Computed values

Crystal; Symmetry; Theory; Remark; Result
In15AlTe8Se16; Cm; HSEsol; -; cell volume V (80 atoms) 2696 Å³
Hf4ZrC4; C2/m; r2SCAN; -; "unit cell volume 252.7 Å³; number of formula units Z 2; volume per atom 14.04 Å³"
Sb2AlAs3; P3m1; r2SCAN; doubtful: it relaxed to a cell whose proportions differ from the given one's by over 8%; "unit cell volume 193.7 Å³; number of formula units Z 1; volume per atom 32.29 Å³"
Mg3Pd3Ga; R-3m; r2SCAN; -; "conventional cell volume (hexagonal axes) 358.9 Å³; number of atoms in the cell 21"
La2CuRhO6; P21/c; r2SCAN; -; "cell volume V 244.6 Å³; number of atoms in the cell 20"
rock-salt ScP; Fm-3m; r2SCAN; -; unit cell volume (8 atoms) 150.4 Å³
K7Mn2O6I3; Cm; r2SCAN; -; "unit-cell volume (36 atoms) 1072 Å³; volume per atom 29.78 Å³"
Sc3TaO7; C2/m; r2SCAN; -; "unit cell volume 579.9 Å³; number of formula units Z 4; volume per atom 13.18 Å³"
Cd2TeSe; C2/m; PET-OMat-S (machine-learned potential); -; "volume of the conventional unit cell 428.6 Å³; number of formula units Z 4; volume per atom 26.79 Å³"
ZrW2PtS8; P3m1; rev-vdW-DF2; -; "unit cell volume 230.2 Å³; number of atoms in the cell 12"
Ba3SrBi2; Immm; PBE; -; "cell volume 541.5 Å³; number of atoms in the cell 12; volume per atom 45.13 Å³"
MgTi4Ni5; P4/mmm; r2SCAN; -; "volume of the unit cell 135.9 Å³; number of formula units Z 1"
Zr2CoP; P21/m; r2SCAN; -; "unit cell volume 133.5 Å³; number of atoms in the cell 8"
CdSe2O5; C2/c; SevenNet-l3i5 (machine-learned potential); -; "volume of the unit cell (32 atoms) 531.7 Å³; volume per atom 16.61 Å³"
EuNbB4; P6/mmm; r2SCAN; -; volume of the conventional unit cell (Z = 1) 64.62 Å³
Ti3MoIn2; P4/mmm; PBEsol; -; "volume of the conventional unit cell 105.0 Å³; number of formula units Z 1"
Mo12Co3Ir; Fm-3; PBEsol; -; "unit cell volume 919.4 Å³; number of formula units Z 4"
CrSi; P213; SCAN; -; volume of the unit cell (8 atoms) 97.92 Å³
Ba3Y; P-6m2; HSE06; -; unit-cell volume (Z = 1) 213.4 Å³
rutile TiO2; -; rigid-ion Morse (force field); -; volume of the conventional unit cell (6 atoms) 62.80 Å³
La8RhPt2; C2/m; r2SCAN; -; "unit-cell volume 719.0 Å³; number of formula units Z 2"
BeZn4S3Se2; I-4m2; PBEsol; -; "cell volume 387.4 Å³; number of formula units Z 2"
Sc2NiSi; P21/m; r2SCAN; -; "cell volume V 139.8 Å³; number of atoms in the cell 8"
CsAlS2; C2/c; r2SCAN; -; "unit cell volume 501.1 Å³; number of formula units Z 4"
IrTl2SbO8; Cmmm; r2SCAN; -; conventional cell volume (Z = 2) 312.9 Å³
Ca2Pb2TeS3; I4/mmm; r2SCAN; -; unit cell volume (16 atoms) 438.9 Å³
Ni4GaGe; Pmc21; r2SCAN; -; "unit cell volume 137.3 Å³; number of formula units Z 2"
Sc2IrO5; P2/m; r2SCAN; -; "unit cell volume 366.4 Å³; number of atoms in the cell 32"
YLu3Sb2Te2; Cm; r2SCAN+D3(BJ)-ATM; -; "cell volume V 445.9 Å³; number of formula units Z 2"
NaTl2NpS4; P2/m; r2SCAN+rVV10; -; unit cell volume (8 atoms) 202.6 Å³
TiAlCoCu2; Cmcm; PBEsol; -; unit cell volume (20 atoms) 246.1 Å³
Hf3Zr4Ge; Pmm2; MACE-MPA-0 (machine-learned potential); -; "cell volume 174.4 Å³; number of formula units Z 1"